Simulation summary

* AsGa$_{2}$In$_{3}$P$_{4}$ (Imm2), biaxially strained by -0.5% in the (001) plane: HSE06 longest distance from In to its first shell of neighbours 2.600 Å, strain normal to the (001) plane 0.482 %
* In$_{3}$SbTe$_{2}$ (Immm): r2SCAN longest distance from In to its first shell of neighbours 3.141 Å